| crystal | symmetry | functional | result |
|---|---|---|---|
| Fe3Co6Ni2Pd4 | P1, No. 1 | PET-OMat-S (machine-learned potential) | unit cell volume 185.6 Å³; number of atoms in the cell 15; volume per atom 12.37 Å³ |
| K2Li2HfTe4 | C2/m, No. 12 | r²SCAN | cell volume V (18 atoms) 542.6 Å³; volume per atom 30.14 Å³ |
| Sn2S3Se | Cm, No. 8 | PBE+D3(BJ) | cell volume 280.4 Å³; number of atoms in the cell 12 |
| Sr2ZrTiO6 | Fm-3m, No. 225 | GGA-PBEsol | conventional cell volume 513.7 Å³; number of formula units Z 4; volume per atom 12.84 Å³ |